Nb12Al3Sb (Pmmm) by DFT (r2SCAN) => mean imaginary part of the interband dielectric function from 800 to 2500 nm 50
potassium sodium thallium chloride KNaTlCl3 (P21/m) by r2SCAN+rVV10 => size of the Na NMR quadrupolar coupling CQ 2.19 MHz, highest ν_NQR(Na) 1.21 MHz, Vzz at the Tl nucleus -10.5 ×10²¹ V/m², asymmetry parameter of the electric field gradient at Tl 0.25